orthorhombic YNiCoO4 [#59] by r2SCAN+U -> unit-cell volume (28 atoms) 313.0 Å³
hexagonal PbZrW2S6 [#176] by r2SCAN meta-GGA -> unit-cell volume 436.6 Å³, number of formula units Z 2